SrHf(PO4)2 (C2/m) by HSE06 => calculated band gap 6.63 eV
ScCo12B6 (R-3m), Co 2p core level, reference: CoTe2, in space group 164 by r2SCAN => binding energy with respect to EF 778.28 eV, binding energy shift ΔEB 0.22 eV, initial-state component of the XPS chemical shift 0.60 eV, final-state contribution to the core-level shift -0.37 eV
Pd5AuAs2 (Immm) by r2SCAN => average partial charge on palladium by Bader partitioning -0.02 e, average partial charge on gold by Bader partitioning -0.27 e, average partial charge on arsenic by Bader partitioning 0.19 e
Sr2Ag4Sn3Sb (P-4m2) by r2SCAN => cell volume per atom 25.8 A^3/atom
ordered Al2CSe0.5S0.5(110) (I-4), Al-terminated, with CS beneath, from the bulk band edges by HSE06 => surface IP 6.06 eV
RbOH·H2O (Cmc21), valence-band holes by r²SCAN+SOC (remark: The holes are so heavy that they may hop rather than move in bands, which the calculation assumes) => Seebeck coefficient α for a doping density of 1e+18/cm³ at 600 K 908 μV K⁻¹, Seebeck coefficient α for a doping density of 1e+19/cm³ at 600 K 710 μV K⁻¹, Seebeck coefficient α for a doping density of 1e+20/cm³ at 600 K 511 μV K⁻¹, Seebeck coefficient α for a doping density of 1e+21/cm³ at 600 K 312 μV K⁻¹
CaSnF6 (Fm-3m), valence-band holes by r²SCAN+SOC (remark: The holes are so heavy that they may hop rather than move in bands, which the calculation assumes) => Seebeck coefficient α for a doping density of 1e+18/cm³ at 900 K 904 μV K⁻¹, Seebeck coefficient α for a doping density of 1e+19/cm³ at 900 K 706 μV K⁻¹, Seebeck coefficient α for a doping density of 1e+20/cm³ at 900 K 508 μV K⁻¹, Seebeck coefficient α for a doping density of 1e+21/cm³ at 900 K 309 μV K⁻¹
Sc2ZrRu3Si3 (Amm2) by r2SCAN => occupation n_3p per Si atom 2.9, DOS-weighted average of E − EF over occupied Si 3p states -3.41 eV
In5Al2P4As3 (R3m), +2.4% isotropic strain within the (0001) plane by PET-OMAD-S+D3(BJ) (machine-learned potential) (remark: without LO-TO splitting) => highest-frequency Γ mode without LO–TO splitting 436 cm⁻¹
AgPuSe2 (P-421m) by r²SCAN+rVV10 => occupied Se 4p band centre relative to the VBM -2.96 eV
AgPaSe3 (C2/m) by r²SCAN+rVV10 shifted to the HSE06 gap => n at 589 nm along the indicatrix axis 45° from the crystallographic c axis 3.55, refractive index nb at 589 nm 3.78, index of refraction at 589 nm along a principal axis tilted 21° from a 3.87
Rb4PdP2Se8 (P-1) by r²SCAN+rVV10 => occupation n_4p per Rb atom 6.0, occupied Rb 4p band centre relative to the VBM -10.50 eV, occupation n_4d per Pd atom 9.0, occupied Pd 4d band centre relative to the VBM -2.20 eV, occupation n_3p per P atom 2.9, occupation n_4p per Se atom 4.6
Cs2Pd3ThS6 (Fmmm) by r²SCAN+rVV10 => minimum palladium–sulfur bond distance d_min 2.35 angstrom, minimum thorium–sulfur bond distance d_min 2.80 angstrom, minimum cesium–sulfur bond distance d_min 3.41 angstrom
FeNi5Pd6 (P2/m) by r2SCAN => Fe 3d projected DOS at the Fermi level (states/eV per Fe atom) 0.50, Ni 3d projected DOS at the Fermi level (states/eV per Ni atom) 1.32, Pd 4d projected DOS at the Fermi level (states/eV per Pd atom) 0.52
La3Ag4Si4 (Immm) by r2SCAN => unscreened Drude plasma frequency ħω_p 2.84 eV, smallest eigenvalue of the unscreened plasma frequency tensor 2.17 eV, lowest plasmon excitation energy 12.92 eV, solar absorptance of an opaque sample 51 %, visible light transmission (VLT) through a 10 nm film 30 %, hyperbolic spectral bandwidth Δ(ħω) 0.00 eV
VFe2Co (P4/mmm) by r2SCAN => log-log slope of magnetic moment versus volume 1.00, bulk modulus B 160 GPa